With r²SCAN+rVV10, we obtain for monoclinic ruthenium arsenide RuAs4 (space group P21/c) a shear modulus of 80 GPa and a Young's modulus of 196 GPa.
Calculations on hexagonal Y-Mg-In compound YMgIn (space group P63/mmc) with r²SCAN yield a shear modulus of 32 GPa and a Young's modulus of 81 GPa.